GeAsTe2 [P4/mmm, No. 123], Cl at an interstitial site (Cl_i) by r²SCAN+rVV10 (remark: for that concentration alone, with the framework broken) => binding energy of one added Cl atom 0.57 eV